DFT results

With r²SCAN, we obtain for AgNaCs2F6 (space group Fm-3m, cubic) a unit cell volume (Z = 4) of 689.3 Å³.